- InP/In₀.₀₆₂₅Ga₀.₉₃₇₅As₀.₄₃₇₅Sb₀.₅₆₂₅ interface, coherently strained to (001)-oriented InP: HSE06 + spin-orbit coupling electron barrier from the first layer into the second 0.139 eV, hole barrier from the first layer into the second -0.880 eV, calculated first layer's gap 1.384 eV, calculated second layer's gap 0.643 eV
- Ta₄Pd₃S₁₆ (#12): r2SCAN+rVV10 states at the Fermi level per eV per atom of its element (Pd 4d) 0.067, states at the Fermi level per eV per atom of its element (Ta 5d) 0.22, states at the Fermi level per eV per atom of its element (S 3p) 0.084
- Tl₂US₃ (#11): r2SCAN+rVV10 shifted to the HSE06 gap refractive index at long wavelengths 2.58, electronic permittivity 6.66, refractive index at 589 nm 2.83, birefringence at long wavelengths 0.109, birefringence at 589 nm 0.327, onset of direct absorption at 1 per μm 2.19 eV
- Zn₃AsP (#11): r2SCAN gap slope with pressure -161 meV/GPa, calculated gap slope with log volume 5.33 eV, hydrostatic bulk modulus 33.2 GPa